DFT results

Crystal, Space group, Functional, Remark, M_tot [μB per formula unit]
LaBiSbO6, P-31c, r2SCAN+rVV10, the magnetic order is undecided, 1.0